DFT results

Compound; Space group; Method; Result
NiZr2S4; #227; DFT-r2SCAN; "(Vxx − Vyy)/Vzz at the S site 0.00; unsigned quadrupole coupling constant (QCC) of S 4.24 MHz; maximum sulfur nuclear quadrupole resonance (NQR) frequency 2.12 MHz"
Pd2PtCu; #65; DFT-r2SCAN; "(Vxx − Vyy)/Vzz at the Pd site 0.78; electric field gradient (EFG) Vzz at copper nuclei -1.14 ×10²¹ V/m²; (Vxx − Vyy)/Vzz at the Cu site 0.62"
CaMgAu4Zn2; R-3m; DFT-r2SCAN; "(Vxx − Vyy)/Vzz at the Zn site 0.00; unsigned quadrupole coupling constant (QCC) of Zn 12.5 MHz; maximum zinc nuclear quadrupole resonance (NQR) frequency 3.76 MHz"
AgCuHgGeSe4; #82; r2SCAN+rVV10; "(Vxx − Vyy)/Vzz at the Ge site 0.00; electric field gradient (EFG) Vzz at selenium nuclei 26.7 ×10²¹ V/m²; (Vxx − Vyy)/Vzz at the Se site 0.61"